## monoclinic Cu3Mo2O10 in P2_1/c
r²SCAN results
hole mass (at 3° from the normal to the ab plane): 1.3 m_e
hole mass (at 3° from a): 6.2 m_e
hole mass (along b): 9.8 m_e

## B2 CoAl in Pm-3m, double counting: fixed, bands: pbesol, kelvin: 600
PBEsol+DMFT at 600 K with a fixed double counting, paramagnetic results
paramagnet's gap by DMFT: 0.0 eV
mass enhancement by DMFT: 1.42
electronic heat capacity coefficient γ by DMFT, per formula unit: 2.2 mJ/(mol K²)
paramagnet's largest lasting local moment along one axis by DMFT: 0.15 μB
largest instantaneous local moment along one axis by DMFT: 1.32 μB
experiment: CoAl (Pm-3m): band gap 0 eV (metallic, no gap)

## rhombohedral K4NaNp3O8 in R-3m
r²SCAN+U results
calculated band gap with spin-orbit coupling: 0.10 eV

## tetragonal CuMnGaS4 in P4_122
r²SCAN results
shear modulus: 46.1 GPa
Young's modulus: 118 GPa
Poisson ratio: 0.28
density: 4.34 g/cm³
hydrostatic bulk modulus: 91.6 GPa
universal anisotropy index: 0.35